DFT-r2SCAN run on SiO2 (P61), (11-22) surface (remark: perhaps lowered by a distortion) finished: surface energy = 1.54 J/m² [expt.: SiO2 (phase not stated): mean surface energy = 0.287 J/m²]
r2SCAN+D3(BJ)-ATM run on CuP4 (P21/c), (010) surface, 9.7 Å film finished: surface energy = 0.81 J/m²
DFT-r2SCAN run on (10-10)-oriented paralstonite Ba0.5Ca0.5CO3 surface, O-terminated, with O and Ca beneath finished: surface energy = 0.85 J/m²
HISS run on CaCO3-IIIb (P-1), (010) surface, 12.1 Å film (remark: doubtful: it includes the strain energy of another functional's geometry) finished: surface energy = 0.46 J/m² [expt.: CaCO3 (R-3c): surface energy = 0.23 J/m² (single crystal, solid-vapour)]
DFT-PBEsol run on ScFe (I4/mcm), (001) surface finished: surface energy = 1.31 J/m²
DFT-r2SCAN run on (112)-oriented VCoSi surface (Pnma) finished: surface energy = 2.51 J/m²
r2SCAN+rVV10 run on CoAu2Zn5 (I4/mmm), (100) surface, 9.8 Å film (remark: doubtful: it includes the strain energy of another functional's geometry) finished: surface energy = 1.54 J/m²
DFT-r2SCAN run on (01-18)-oriented ZnGaPS surface (R3m) finished: surface energy = 0.73 J/m²
DFT-r2SCAN run on (100)-oriented LuNiGa4 surface (Cmcm), LuNiGa4-terminated, with LuNiGa4 beneath finished: surface energy = 1.23 J/m²
DFT-HSE06 run on (010)-oriented NbPtGe surface (Pnma), film thickness 7.9 Å (remark: doubtful: it includes the strain energy of another functional's geometry) finished: surface energy = 2.12 J/m²
r2SCAN+D4 run on (10-12)-oriented Bi4GeSe7 surface (P-3m1) finished: surface energy = 0.43 J/m²
r2SCAN+rVV10 run on (0001)-oriented LiGaNb2Se4Cl3 surface (R3) finished: surface energy = 0.08 J/m²
DFT-r2SCAN run on EuAl2Ge2 (P-3m1), (0001) surface, ending in half a plane of Eu over Ge finished: surface energy = 1.07 J/m²
r2SCAN+D3(BJ)-ATM run on (001)-oriented SrCuInS3 surface (P21/m), film thickness 8.1 Å finished: surface energy = 0.56 J/m²
DFT-r2SCAN run on (001)-oriented PtGeSb surface (P21/c), film thickness 5.8 Å (remark: doubtful: it includes the strain energy of another functional's geometry) finished: surface energy = 0.78 J/m²
DFT-r2SCAN run on (111)-oriented Li2CuSb surface (F-43m) (remark: may be polar) finished: surface energy = 0.60 J/m²
r2SCAN+rVV10 run on (0001)-oriented Sc2MnCo3 surface (P63/mmc) finished: surface energy = 2.13 J/m²
DFT-r2SCAN run on (10-11)-oriented KScTe2 surface (R-3m) finished: surface energy = 0.38 J/m²
r2SCAN+rVV10 run on (301)-oriented Cs2Te2 surface (Pbam) finished: surface energy = 0.29 J/m²
HSEsol run on NiBiTe (Pmn21), (100) surface, 11.9 Å film (remark: doubtful: it includes the strain energy of another functional's geometry) finished: surface energy = 0.68 J/m²
DFT-r2SCAN run on (101)-oriented UCu2Ge2 surface (I4/mmm), terminated by half a plane of U, with Cu beneath finished: surface energy = 1.49 J/m²
SevenNet-0 (machine-learned potential) run on (010)-oriented CaCuBi surface (Pnma), film thickness 6.9 Å finished: surface energy = 0.53 J/m²
DFT-r2SCAN run on (10-11)-oriented Ag3BiTe3 surface (R-3) finished: surface energy = 0.24 J/m²
DFT-r2SCAN run on (001)-oriented BaGaH5 surface (Pmn21) finished: surface energy = 0.16 J/m²